Calculated properties

When AcH2 [Fm-3m] is calculated with LDA+SOC, the unit cell volume is 194.6 Å³ and the number of atoms in the cell is 12.
When Sr$_2$NiIrO$_6$ [R$\bar{3}$] is calculated with r2SCAN+U, the unit cell volume (hexagonal axes, 30 atoms) is 365.1 Å³.
When HfRhSn [Pnma] is calculated with DFT-PBEsol, the unit cell volume is 224.6 Å³ and the number of atoms in the cell is 12.
We ran DFT-r2SCAN on MgPtSn [P-62m] and found that its unit cell volume (Z = 3) is 172.3 Å³.
We ran DFT-HSE06 on Sc$_3$Pd$_2$Ni [P4/mmm] and found that its unit cell volume (Z = 1) is 103.3 Å³ and its volume per atom is 17.21 Å³.
When Ca$_4$Ir$_2$Co$_2$AlGa [C2] is calculated with MACE-MPA-0 (machine-learned potential), the unit cell volume (20 atoms) is 403.1 Å³.
When Hf$_2$Ir$_3$Pt$_3$ [Pmmm] is calculated with DFT-r2SCAN, the unit cell volume (8 atoms) is 125.0 Å³.
When Mo$_2$Se$_3$Te [Pmc2$_1$] is calculated with PET-MAD-S 1.6+D3(BJ) (machine-learned potential), the unit cell volume is 263.2 Å³, the number of formula units Z is 2 and the volume per atom is 21.93 Å³.
We ran DFT-r2SCAN on CaMnPb [P-62m] and found that its unit cell volume (Z = 3) is 229.8 Å³.
When Bi$_2$Te$_3$ [R$\bar{3}$m] is calculated with PET-MAD-S 1.6+D3(BJ) (machine-learned potential), the unit cell volume (hexagonal axes) is 525.1 Å³ and the number of formula units Z is 3.
We ran rev-vdW-DF2 on Bi$_2$S$_2$Se [C2/m] and found that its unit cell volume is 275.6 Å³, its number of formula units Z is 2 and its volume per atom is 27.56 Å³.
We ran optB88-vdW on Ga$_3$Ge$_2$ [R$\bar{3}$m] and found that its unit cell volume (hexagonal axes) is 308.1 Å³, its number of formula units Z is 3 and its volume per atom is 20.54 Å³.
We ran rev-vdW-DF2 on HfVTi3S10 [P3m1] and found that its unit cell volume is 285.3 Å³ and its number of formula units Z is 1.
When monoclinic InSe is calculated with vdW-DF-cx, the unit cell volume is 209.6 Å³ and the number of formula units Z is 4.
We ran r2SCAN+SOC on IrPd2Al4 [Cmmm] and found that its unit cell volume (14 atoms) is 212.9 Å³.
We ran PET-OMat-S (machine-learned potential) on CdGe$_4$Se$_5$ [I4/mmm] and found that its unit cell volume is 460.5 Å³ and its number of formula units Z is 2.
We ran r2SCAN+rVV10 on C$_7$H$_2$NBr$_3$ [P2$_1$/m] and found that its unit cell volume is 417.0 Å³ and its number of atoms in the cell is 26.
We ran DFT-r2SCAN on U$_3$O$_7$ [Immm] and found that its unit cell volume is 235.2 Å³, its number of atoms in the cell is 20 and its volume per atom is 11.76 Å³.
We ran DFT-r2SCAN on Na$_3$La$_2$Th [P$\bar{3}$m1] and found that its unit cell volume (6 atoms) is 218.4 Å³ and its volume per atom is 36.40 Å³.
We ran DFT-PBEsol on sulvanite-type Cu3TaS4 [P-43m] and found that its unit cell volume (Z = 1) is 160.3 Å³.
We ran DFT-HSE06 on In$_4$O$_5$Te [C2/m] and found that its unit cell volume is 346.2 Å³ and its number of atoms in the cell is 20.
We ran DFT-PBEsol on In2Al3As3Sb2 [Imm2] and found that its unit cell volume is 545.0 Å³ and its number of formula units Z is 2.
We ran DFT-PBE on Ni$_4$Cd$_2$Si$_7$ [C2/m] and found that its unit cell volume (26 atoms) is 383.8 Å³ and its volume per atom is 14.76 Å³.
We ran DFT-PBEsol on Ba$_2$La$_2$TeS$_3$ [Cm] and found that its unit cell volume is 472.8 Å³ and its number of formula units Z is 2.
We ran r2SCAN+U on BaFeO$_2$ [I4/mmm] and found that its unit cell volume (32 atoms) is 511.7 Å³.
We ran r2SCAN+rVV10 on AgRuF$_4$ [P2$_1$/c] and found that its unit cell volume is 155.9 Å³, its number of formula units Z is 2 and its volume per atom is 12.99 Å³.
When W3Pb [Pm-3n] is calculated with PET-OMAD-S (machine-learned potential), the unit cell volume is 136.7 Å³ and the number of formula units Z is 2.
When Mg$_3$Nb$_2$N$_5$ [C2/m] is calculated with DFT-r2SCAN, the unit cell volume is 206.2 Å³ and the number of formula units Z is 2.
We ran r2SCAN+rVV10 on RbPd2Br5 [C2/c] and found that its unit cell volume is 924.5 Å³, its number of atoms in the cell is 32 and its volume per atom is 28.89 Å³.
When SiTe [R3m] is calculated with DFT-r2SCAN, the unit cell volume (hexagonal axes, Z = 3) is 151.9 Å³ and the volume per atom is 25.31 Å³.
We ran DFT-HSE06 on Cr3Si-type Mo$_3$Si and found that its unit cell volume (Z = 2) is 114.9 Å³ and its volume per atom is 14.37 Å³.
When B2 AgSc is calculated with PET-MAD-S 1.6 (machine-learned potential), the unit cell volume (Z = 1) is 40.09 Å³.